Q: What does r2SCAN+U+rVV10 give for Ag2 Cl8 Ni1 Sr1 in P2/m, no. 10?
A: The spin polarization ratio at the Fermi level is 100 %.